compound	symmetry	case	theory	result
Pr3Pt8Ga3	C2/m	-	anisotropic Eliashberg theory in r2SCAN	superconducting transition temperature from anisotropic Eliashberg theory with the r2SCAN functional 0.0 K
monoclinic C5FeO5	C2/c	external pressure of 1 GPa	LAK	calculated direct gap E_g,dir 3.817 eV